tetragonal MoO2(001) deposited on rhombohedral Al2O3(01-12), lattice match 4 | r2SCAN+rVV10 (remark: this method failed a lab check: work of separation) | ideal work of separation: 2.89 J/m2
HfAu2 [I4/mmm] | GGA-PBEsol | magnetic moment: 0.00 μB/atom
RuAl(110)–Y2O3(110) (bixbyite type) interface | r2SCAN+rVV10 | equilibrium interface separation deq: 2.14 Å
Sc2S3 (scandium(III) sulfide) [Fddd], (010) surface plane, outermost layer Sc2S3, subsurface Sc2S3, from the bulk band edges | HSE | surface ionization potential (IP): 6.14 eV
Pb2Ti3O8 [C2/m], O vacancy, site 8j at 0.09 0.23 0.89 | r2SCAN+rVV10 with HSE06 band edges (remark: further charges may be stable) | (2+/0) CTL above the VBM: 2.32 eV | (2+/0) CTL below the CBM: 0.50 eV
Ga9Pt3Y2 [C2/c] | r²SCAN | minimum Pt–Ga interatomic distance: 2.56 Å | minimum Y–Ga interatomic distance: 3.00 Å
SnW2S3Se3 [Cm], -1.6% isotropic strain within the (001) plane | HSE06+D3(BJ) | calculated Eg^dir: 1.076 eV | E_strain: 7.786 meV per atom | ⟨σ∥⟩ (tension positive): -4.108 GPa
CaCs2Te2 [Ibam] | r²SCAN | magnetic moment: 0.00 μB/atom
PtMo2Ti3(110) surface [P4/mmm], 4.4 Å thick | HISS (remark: doubtful: it includes the strain energy of another functional's geometry) | surface energy γ: 2.47 J/m2
K2U(BO3)2 [R-3m] | r2SCAN+U | calculated bandgap energy: 1.61 eV
Sc3TiRh4AsTe3 [I222] | r2SCAN+rVV10 | magnetic moment: 0.00 μB/atom
LiCu3SiTe4 [P2221] | HSEsol | magnetic moment: 0.00 μB/atom
BiCuSrSb [P4/nmm] | r2SCAN+rVV10 | lightness in the CIE L*a*b* color space: 71 | a* (CIELAB colour): 13 | CIELAB b* (+ yellow, − blue): 20 | C*: 24
AlZnCuNi [P4mm], aluminum-site tin, 1 out of 8 | MS1 (remark: doubtful: it includes the strain energy of another functional's geometry) | energy of substitution: 1.41 eV
melt-quenched amorphous Sn20.8Al12.8Zn2.9O63.6 | r2SCAN+rVV10 (remark: a learned potential made the glass; this method failed its lab check; its conductivities tend to be low) | AF thermal conductivity at 600 K: 1.03 W m⁻¹ K⁻¹
c-zirconium(IV) nitride [I-43d] | r²SCAN | Zr root mean square displacement (1D RMSD) at 0 K: 0.033 Å | N root mean square displacement (1D RMSD) at 0 K: 0.052 Å
NaGeSi5 [Pnma] | r²SCAN | RMS Fermi velocity vF,rms: 6.33 10⁵ m/s | plasma frequency along the a axis: 2.82 eV | b-axis plasma frequency: 5.55 eV | unscreened plasma frequency along c: 1.90 eV
SrBa2TeO6 [R-3], gap: HSE06, wavelength: 180, thickness: 500 | an independent-particle absorption spectrum (r2SCAN, shifted to HSE06's gap) | calculated absorption onset relative to the band gap: 0.62 eV | index of refraction at 180 nm: 2.49 | birefringence at a wavelength of 180 nm: 0.081
Fe2YC6 [P-31m] | GGA-PBEsol (remark: doubtful: the cell's symmetry or starting geometry may have kept it from a lower structure) | E_f: 1.13 eV/atom
CuAl2 on Cd2SeTe(110) | r²SCAN | interface energy: 0.80 J/m2
AuTa3C2 [P6_3/mmc] | r²SCAN (remark: metallic, and in good metals electrons carry most of the heat) | K/μ: 2.21 | longitudinal sound velocity vL: 5.11 km s⁻¹ | S-wave velocity VS: 2.72 km s⁻¹ | mean sound velocity vm: 3.03 km s⁻¹ | Debye temperature TD: 378 K | minimum phonon thermal conductivity: 1.0 W m⁻¹ K⁻¹
Zn3Pt3ScZr2 [Amm2] | PET-OMAD-S (machine-learned potential) | E_f: -0.86 eV/atom
Yb4Si2O7S3 [I4_1/amd] | HSE | calculated bandgap energy: 0.77 eV
CaNaHO [Cm] | r2SCAN+rVV10 | shear modulus of elasticity: 44 GPa | Young's modulus: 104 GPa